Computed values

r²SCAN+rVV10 predicts that Hg₃AsS₄Cl in #186 has a √⟨u_c²⟩ of Hg at 298 K of 0.201 angstrom, an rms displacement of Hg perpendicular to c at 298 K of 0.142 angstrom, a √⟨u_c²⟩ of As at 298 K of 0.128 angstrom, an rms displacement of As perpendicular to c at 298 K of 0.115 angstrom, a √⟨u_c²⟩ of S at 298 K of 0.143 angstrom and an rms displacement of S perpendicular to c at 298 K of 0.118 angstrom.